r²SCAN+U predicts that Ti7O13 (P-1) has a shear modulus of 93.5 GPa, a Young's modulus of 242 GPa, a Poisson's ratio of 0.29, a density of 4.23 g/cm3, a bulk modulus of 195 GPa and a universal anisotropic index of 0.35. r²SCAN predicts that Sc6Ir2O (P21/c) has a shear modulus of 35 GPa and a Young's modulus of 94 GPa. r²SCAN predicts that PtAuF6 (P-1) has a shear modulus of 12.0 GPa, a Young's modulus of 32.4 GPa, a Poisson's ratio of 0.35, a density of 7.52 g/cm3, a bulk modulus of 35.1 GPa and a universal anisotropic index of 3.1. r²SCAN gives RhGa5 (I4/mcm) a shear modulus of 32.3 GPa, a Young's modulus of 87.1 GPa, a Poisson's ratio of 0.35, a density of 7.49 g/cm3, a bulk modulus of 91.0 GPa and a universal anisotropic index of 1.4. r²SCAN predicts that SrCaPd4Ge2 (P-6m2) has a shear modulus of 28.3 GPa, a Young's modulus of 74.6 GPa, a Poisson's ratio of 0.32, a density of 7.02 g/cm3, a bulk modulus of 62.1 GPa and a universal anisotropic index of 0.74. r²SCAN predicts that Fe5Ga (C2/m) has a shear modulus of 84 GPa and a Young's modulus of 214 GPa. r²SCAN predicts that CaAu3Ga4 (P4/mmm) has a shear modulus of 19.5 GPa, a Young's modulus of 54.3 GPa, a Poisson's ratio of 0.39, a density of 9.48 g/cm3, a bulk modulus of 82.2 GPa and a universal anisotropic index of 0.59. r²SCAN+U+rVV10 predicts that Mg7MnO6(AsO4)2 (P3) has a shear modulus of 67 GPa and a Young's modulus of 170 GPa. r²SCAN predicts that Ca2PdPt2 (Immm) has a shear modulus of 35.6 GPa, a Young's modulus of 95.2 GPa, a Poisson's ratio of 0.34, a density of 9.18 g/cm3, a bulk modulus of 93.8 GPa and a universal anisotropic index of 1.3. r²SCAN gives W2Ni3Pt4 (C2/m) a shear modulus of 118 GPa, a Young's modulus of 311 GPa, a Poisson's ratio of 0.32, a density of 17.8 g/cm3, a bulk modulus of 285 GPa and a universal anisotropic index of 0.74. r²SCAN+rVV10 predicts that Li2ZnSiSe4 (Pmn21) has a shear modulus of 17 GPa and a Young's modulus of 46 GPa. r²SCAN gives SrIn (I4/mmm) a shear modulus of 20.5 GPa, a Young's modulus of 50.5 GPa, a Poisson's ratio of 0.23, a density of 5.10 g/cm3, a bulk modulus of 31.3 GPa and a universal anisotropic index of 0.26. r²SCAN predicts that 6H-perovskite Ba3ZnIr2O9 has a shear modulus of 48.9 GPa, a Young's modulus of 130 GPa, a Poisson's ratio of 0.33, a density of 8.16 g/cm3, a bulk modulus of 124 GPa and a universal anisotropic index of 0.50. r²SCAN predicts that ZrTaN (P4/nmm) has a shear modulus of 111 GPa and a Young's modulus of 285 GPa. r²SCAN gives Y6RhS4 (Cmcm) a shear modulus of 44.5 GPa, a Young's modulus of 114 GPa, a Poisson's ratio of 0.28, a density of 5.09 g/cm3 and a bulk modulus of 84.7 GPa. r²SCAN predicts that Zr2BSe (R-3m) has a shear modulus of 94.4 GPa, a Young's modulus of 229 GPa, a Poisson's ratio of 0.21, a density of 6.41 g/cm3, a bulk modulus of 134 GPa and a universal anisotropic index of 0.28. r²SCAN gives RhSbO4 (P21/c) a shear modulus of 70.4 GPa, a Young's modulus of 191 GPa, a Poisson's ratio of 0.36, a density of 7.14 g/cm3, a bulk modulus of 217 GPa and a universal anisotropic index of 21. r²SCAN+D4 predicts that Hf2GeTe2 (R-3m) has a shear modulus of 26 GPa and a Young's modulus of 64 GPa. r²SCAN+rVV10 predicts that BaIn2Sb2 (P63/mmc) has a shear modulus of 23.1 GPa, a Young's modulus of 58.2 GPa, a Poisson's ratio of 0.26, a density of 5.74 g/cm3, a bulk modulus of 40.2 GPa and a universal anisotropic index of 0.01. r²SCAN gives KLiMn5Cu2As5 (P4/nmm) a shear modulus of 20 GPa and a Young's modulus of 51 GPa. r²SCAN+rVV10 predicts that Sr2CuAs2 (C2/m) has a shear modulus of 36.6 GPa, a Young's modulus of 90.1 GPa, a Poisson's ratio of 0.23, a density of 5.24 g/cm3, a bulk modulus of 55.6 GPa and a universal anisotropic index of 0.41. r²SCAN predicts that Ti3ZnO (P4/mbm) has a shear modulus of 60 GPa and a Young's modulus of 159 GPa. r²SCAN predicts that BaSnNb2O8 (C2/m) has a shear modulus of 24.9 GPa, a Young's modulus of 62.5 GPa, a Poisson's ratio of 0.25, a density of 4.56 g/cm3, a bulk modulus of 30.0 GPa and a universal anisotropic index of 2.5. r²SCAN predicts that Ca2Ga2SiO6(OH)2 (I-42m) has a shear modulus of 44 GPa and a Young's modulus of 114 GPa.